HSE gives a (010) slab of liberite (Li<sub>2</sub>BeSiO<sub>4</sub>) (O termination above LiBe, O and O, from the bulk band edges) a surface ionisation energy of 7.90 eV.
r²SCAN predicts that a (021) slab of barium vanadium nitride BaVN<sub>2</sub> [Cmce] (VN<sub>2</sub> termination above BaV, from the bulk band edges) has a surface ionisation energy of 2.95 eV.
HSE predicts that a (101) slab of intermetallic BaMg<sub>2</sub>Bi<sub>2</sub> [I4/mmm] (Bi termination above Mg, from the bulk band edges) has a surface ionisation energy of 4.35 eV.
r²SCAN+U+rVV10 predicts that a (100) slab of lithium copper oxide LiCuO<sub>2</sub> [C2/m] has a surface ionisation energy of 6.50 eV.
r²SCAN predicts that a (10-10) slab of sodium thallium chromium chloride NaTl<sub>2</sub>CrCl<sub>6</sub> [P-3m1] (17.9 Å thin film) has a surface ionisation energy of 6.60 eV.
r²SCAN+rVV10 predicts that a (001) slab of K<sub>2</sub>NdP<sub>2</sub>S<sub>7</sub> [P2<sub>1</sub>/c] (S termination above S and K, from the bulk band edges) (remark: 4f levels left out) has a surface ionisation energy of 6.25 eV.
HSE gives a (0001) slab of potassium strontium chromium oxide K<sub>2</sub>SrCr<sub>2</sub>O<sub>8</sub> [R-3m] (K termination above 3 O, from the bulk band edges) a surface ionisation energy of 6.02 eV.
r²SCAN+rVV10 predicts that a (10-14) slab of rhombohedral GeSb<sub>2</sub>Te<sub>4</sub> (a half-occupied layer of Ge termination above Te, from the bulk band edges) has a surface ionisation energy of 4.57 eV.